DFT results

compound & symmetry & system & theory & remark & theoretical band gap [eV] & experiment \\
\hline
BaFeRhAs$_2$ & I$\bar{4}$m2 & - & r2SCAN & - & 0.0 & - \\
γ-CuBr & F$\bar{4}$3m & - & HSE06 & - & 2.2 & band gap 2.94 eV (298 K) \\
Na$_2$Tl$_2$IrO$_6$ & C2/m & - & r2SCAN & - & 0.0 & - \\
Nb2C & P42/mnm & - & r2SCAN & - & 0.0 & NbC0.5 (alloy, orthorhombic): band gap 0 eV (a metal, no gap) \\
C$_{11}$H$_{11}$ClO$_3$ & P2$_1$ & - & HSE06 & - & 3.1 & - \\
Cd$_2$Be$_6$S$_5$Te$_3$ & P3m1 & - & HSE06 & - & 0.6 & - \\
Ti$_2$Co & I4/mmm & +2.4% strain along [110], no Poisson relaxation & PBEsol & - & 0.0 & unstrained Ti2Co (Fd-3m): band gap 0 eV (a metal, no gap) \\
PdO2F2 & P-1 & +0.8% biaxial strain in the (100) plane & HSE06+D3(BJ) & - & 2.1 & - \\
In$_3$AlSb$_4$ & P$\bar{4}$3m & - & HSE06 & - & 0.8 & - \\
In7BiO12 & P1 & on the lattice of BiSb7O12 & DD-RSH-CAM & - & 2.4 & - \\
Au$_2$AgSn$_4$ & R$\bar{3}$m & - & r²SCAN+SOC & - & 0.0 & - \\
CaCoRhSi$_2$ & I$\bar{4}$m2 & - & HSE06 & - & 0.0 & - \\
spinel Dy$_2$CdS$_4$ & - & - & HSE06 & 4f levels left out & 2.0 & band gap 2.5 eV (spinel, another study gives 1.20 eV) \\
B2O3 & R-3c & - & HSE06 & - & 6.6 & B2O3 (phase not stated): band gap 9.0 eV \\
C$_6$H$_2$CaO$_4$S & Pbcm & - & HSE06 & - & 3.7 & - \\
SrBOF$_3$ & P2$_1$/c & - & r2SCAN & - & 7.7 & - \\